First-principles data

Crystal	Space group	System	Functional	ε_∞ (scissor-corrected to the HSE06 gap)	ε_static (E_g widened to the HSE06 value)
zinc-blende gallium(III) arsenide	F-43m, cubic	-	PBEsol, with the gap widened to HSE06's	11.3	13.3
ordered In0.75Al0.25P	I-42m, tetragonal	carriers: holes	PBEsol, with the gap widened to HSE06's	8.6	11.5